First-principles data

* Al5AsSb4 in Imm2: hybrid DFT (HSE06) calculated E_g^dir 1.587 eV
* MgZn8 in I4/mmm: hybrid DFT (HSE06) min. optical phonon freq. at Γ (imag. as negative) 61.84 cm-1
* Mg3Ni3MnO8 in R-3m: r²SCAN+U formation energy from the elements -2.11 eV atom⁻¹
* TiAuAl2 in P4/mmm: DFT (r2SCAN) (remark: metallic, and in good metals electrons carry most of the heat) electronic thermal conductivity from the Wiedemann–Franz law at 300 K 58 W/m-K, ratio of bulk modulus to shear modulus 1.82, speed of sound (longitudinal) 5.49 km s⁻¹, v_t 3.09 km s⁻¹, average elastic wave velocity v_m 3.44 km s⁻¹, T_D 409 K, lower limit of lattice thermal conductivity 1.0 W/m-K